compound, space group, system, method, remark, result
MgTiRhAl, "F4̄3m, cubic", -, DFT-r2SCAN, -, Mg RMS displacement per axis at 298 K 0.085 Å; Ti RMS displacement per axis at 298 K 0.070 Å; Rh RMS displacement per axis at 298 K 0.070 Å; Al RMS displacement per axis at 298 K 0.077 Å
GeBiTe₃, "P2₁/m, monoclinic", "ultrathin sheet, 1 monolayer", DFT (LDA), -, cleavage energy 0.42 J/m^2
NOF, P212121, -, rev-vdW-DF2, -, magnetization M 0.00 Bohr magnetons per atom
TaWS2Te2, P3m1, -3.6% biaxial strain in the (0001) plane, r2SCAN+D3(BJ), -, out-of-plane strain normal to (0001) 1.889 %
Ti2WAl, P4/mmm, -, PET-MAD-S 1.6 (machine-learned potential), -, lowest ω_opt(Γ) (< 0 if imaginary) 176.7 1/cm
Na3TlAs2, Ibam, -, r2SCAN+rVV10 shifted to the HSE06 gap, -, n∞ 2.81; high-frequency dielectric constant ε∞ 7.89; refractive index at 589 nm 3.89; Δn(λ → ∞) 0.488; birefringence at a wavelength of 589 nm 1.189; absorption threshold for vertical transitions at α = 1 μm⁻¹ 1.80 eV
stillwellite-type BaBAsO₅, -, -, DFT-r2SCAN, -, calculated electronic band gap 4.58 eV
YMnCo, "Imma, orthorhombic", -, DFT-r2SCAN, -, bare Drude plasma energy 3.24 eV; smallest eigenvalue of the unscreened plasma frequency tensor 2.95 eV; lowest volume plasmon energy Ep 8.44 eV; plasmonic quality factor −ε1/ε2 at 633 nm 0.16; solar absorptivity of the opaque material 41 %; T_lum (film thickness 10 nm) 23 %
Rb₂SnF₂Cl₄, "C2/m, monoclinic", -, DFT-HSE06, doubtful: two programs disagree under PBEsol; without LO-TO splitting, top zone-centre optical mode 535 1/cm
Li₃CuFe₂O₆, "C2/m, monoclinic", -, r2SCAN+U shifted to the HSE06 gap, -, calculated E_onset − Eg 0.28 eV; absorption threshold for vertical transitions at α = 10 μm⁻¹ 2.76 eV; direct absorption coefficient at 589 nm 0.00 per μm; ideal solar cell efficiency for a 0.5 μm thick absorber with direct absorption only 12.7 %
CdHgSe2, Cm, -, DFT-HSE06, -, calculated electronic band gap 0.64 eV
CsPt2In3, P-3m1, -, r2SCAN+rVV10, -, shear modulus μ 21 GPa; E 55 GPa